formula; space group; functional; result; observed
orthorhombic IrGe (iridium germanide); No. 62; DFT-PBE; "density 13.72 g/cm³; energy above competing phases -3 meV/atom; cohesive energy 5.83 eV/atom; states at Fermi level 0.59 per eV per atom"; -
orthorhombic CaZnSi (calcium zinc silicide); No. 62; LAK; "density 3.69 g/cm³; energy above competing phases 35 meV/atom; states at Fermi level 0.11 per eV per atom"; -
trigonal BaMg2Sb2 (barium magnesium antimonide); No. 164; DFT (r2SCAN); "density 4.38 g/cm³; energy above competing phases -112 meV/atom; cohesive energy 3.08 eV/atom"; density 4.47 g/cm³ (Al2CaSi2 type, X-ray density)
triclinic Li3V2O5 (lithium vanadium oxide); No. 2; r2SCAN+U; "density 3.91 g/cm³; energy above competing phases 30 meV/atom"; -
Sc5NiSi2; Ama2; DFT (r2SCAN); "density 3.66 g/cm³; cohesive energy 4.87 eV/atom; states at Fermi level 0.79 per eV per atom"; -
tetragonal thallium oxychloride; No. 129; r2SCAN+rVV10; "density 8.37 g/cm³; energy above competing phases 71 meV/atom; cohesive energy 2.99 eV/atom; states at Fermi level 0.07 per eV per atom"; -
orthorhombic Cs2LiFeF6 (cesium lithium iron fluoride); No. 58; r2SCAN+U; "density 4.25 g/cm³; energy above competing phases 7 meV/atom"; -
orthorhombic B3O4F; No. 33; DFT (r2SCAN); "density 3.06 g/cm³; energy above competing phases 22 meV/atom; cohesive energy 6.45 eV/atom"; -
rhombohedral cadmium metasilicate; No. 148; DFT (r2SCAN); "density 6.05 g/cm³; energy above competing phases 153 meV/atom; cohesive energy 5.04 eV/atom"; CdSiO3 (monoclinic, P21/c): density 5.1 g/cm³ (298 K)
La4CdZnO6S2; I-4m2; DFT (r2SCAN); "density 5.97 g/cm³; energy above competing phases 49 meV/atom; cohesive energy 5.80 eV/atom"; -
orthorhombic scandium oxyfluoride; No. 59; r2SCAN+rVV10; "density 3.86 g/cm³; energy above competing phases 63 meV/atom; cohesive energy 6.72 eV/atom"; -
orthorhombic Al3CrO6 (aluminum chromium oxide); No. 36; r2SCAN+U; "density 4.08 g/cm³; energy above competing phases 52 meV/atom"; -
Rb2MgTiO4; Cc; DFT (r2SCAN); "density 3.67 g/cm³; energy above competing phases 27 meV/atom; cohesive energy 5.09 eV/atom"; -
monoclinic ordered NbS2I0.5Br1.5; No. 8; r2SCAN+D4; density 4.53 g/cm³; -
hexagonal Sm-Zn compound SmZn3; No. 194; DFT-PBE; "density 7.32 g/cm³; energy above competing phases 36 meV/atom; states at Fermi level 0.58 per eV per atom"; -
tetragonal SrLa3Bi3Te (strontium lanthanum bismuth telluride); No. 123; DFT (r2SCAN); "density 7.04 g/cm³; energy above competing phases 20 meV/atom; cohesive energy 4.31 eV/atom; states at Fermi level 0.018 per eV per atom"; -
T2-W5SiB2; -; DFT (r2SCAN); "density 15.96 g/cm³; energy above competing phases -14 meV/atom; cohesive energy 7.38 eV/atom; states at Fermi level 0.48 per eV per atom"; -
rhombohedral zirconium diiodide; No. 160; r2SCAN+rVV10; "density 6.18 g/cm³; energy above competing phases 24 meV/atom; cohesive energy 3.99 eV/atom"; -
hexagonal W2NbC3 (tungsten niobium carbide); No. 187; DFT-PBEsol; "density 12.97 g/cm³; mean distance to the nearest neighbour 2.192 Å; lattice constant a 2.935 Å; lattice constant c 8.528 Å; mean distance from the Nb site to its 6 nearest neighbours 2.259 Å"; -
monoclinic SrSe7O15; No. 7; r2SCAN+rVV10; "density 4.23 g/cm³; cohesive energy 3.78 eV/atom"; -
tetragonal Mg-Zr-In compound MgZr2In5; No. 139; DFT (r2SCAN); "density 7.41 g/cm³; energy above competing phases 7 meV/atom; cohesive energy 3.46 eV/atom; states at Fermi level 0.34 per eV per atom"; -
CuGaBr4; P-42c; DFT (r2SCAN); "density 4.31 g/cm³; energy above competing phases 11 meV/atom; cohesive energy 2.78 eV/atom"; -
rhombohedral AuCrS2 (gold chromium sulfide); No. 166; DFT (r2SCAN); "density 6.74 g/cm³; energy above competing phases -62 meV/atom; cohesive energy 3.96 eV/atom"; -
Heusler Ru2TiAl; Fm-3m; DFT (r2SCAN); "density 8.30 g/cm³; cohesive energy 6.05 eV/atom; states at Fermi level 0.88 per eV per atom"; -